Computed values

Formula  Symmetry  Method  Remark  Result
Nb₂O₅  C2  DFT-r2SCAN  -  magnetic moment 0.00 μB per formula unit
SrHgSi  C2/m  DFT-r2SCAN  -  total spin moment per formula unit 0.00 μB
CuNiGe3O8  Cm  HISS  another spin order may be lower  magnetic moment per formula unit 3.00 μB
CoBe4B  F-43m  DFT-PBE  -  magnetic moment 0.00 μB per formula unit
NpCoB₄  Pbam  DFT-PBEsol  the magnetic order is undecided  total magnetic moment 2.96 μB per formula unit
IrNbMoO6  P42nm  r²SCAN+rVV10  -  magnetic moment 0.00 μB per formula unit
MgB2O4  Fdd2  DFT-r2SCAN  -  net magnetic moment 0.00 μB/formula unit
VP₂O₇  P2₁  r²SCAN+U  -  net moment per formula unit 1.0 μB
MnClF  R3̄m  r²SCAN+rVV10  -  net magnetic moment 0.00 μB per formula unit
Fe3TlTe3  P63/m  DFT-r2SCAN  -  total magnetic moment 6.74 μB/formula unit
ThP₂N₄  C2  DFT-r2SCAN  -  net magnetic moment 0.00 μB per formula unit
Li₃Mg₃SbAs₂  Imm2  r²SCAN+rVV10  -  magnetic moment 0.00 μB/formula unit